First-principles data

DFT-PBEsol run on simple cubic antimony finished: unit cell volume (1 atom) = 28.70 Å³
DFT (r2SCAN) run on Ag2Cu2O3 (space group I4_1/amd) finished: unit cell volume (Z = 4) = 369.3 Å³
HSE06+D3 run on Sc2GaAlO6 (space group R3m) finished: unit cell volume (hexagonal axes, 30 atoms) = 314.1 Å³, volume per atom = 10.47 Å³
PET-OMat-S (machine-learned potential) run on MgPt2Ga (space group I4/mmm) finished: unit cell volume (Z = 2) = 123.0 Å³
MACE-MPA-0 (machine-learned potential) run on thiospinel NiRh2S4 finished: unit cell volume (56 atoms) = 919.0 Å³
r2SCAN+SOC run on Al4NP2Sb (space group P-4m2) finished: unit cell volume (Z = 1) = 152.8 Å³
DFT (LDA) run on γ-germanium telluride (space group Pnma) finished: unit cell volume (Z = 4) = 208.0 Å³
MACE-MPA-0 (machine-learned potential) run on WMn4 (space group I4/m) (remark: doubtful: it relaxed to a cell whose proportions differ from the given one's by over 8%) finished: unit cell volume = 122.4 Å³, number of atoms in the cell = 10, volume per atom = 12.24 Å³